{"compound": "OsO2", "space_group": "P42/mnm", "system": "at 5 GPa", "method": "GGA-PBEsol", "density of states within about 0.2 eV of the Fermi level [states/eV per atom]": 0.463, "shear modulus (Hill average) [GPa]": 86.47, "Young's modulus (Hill average) [GPa]": 239.0, "elastic constant C11 [GPa]": 348.4, "elastic constant C12 [GPa]": 329.0, "elastic constant C13 [GPa]": 260.6}
{"compound": "Nb2ZrCN2", "space_group": "P3m1", "method": "r²SCAN+SOC", "theoretical band gap [eV]": 0.0}